r2SCAN+rVV10 run on SnTe₂Se in Cmcm finished: interband ε2 (3 eV) = 13, interband ε2 (5 eV) = 5.9